Simulation summary

Compound, Space group, Theory, Mean Bader basin volume (Ti) [Å³], Mean Bader basin volume (C) [Å³], Mean Bader basin volume (Sb) [Å³], Mean Bader basin volume (P) [Å³]
Ti₄CSb₂P, P3̄m1, r²SCAN, 10.1, 15.5, 27.2, 20.6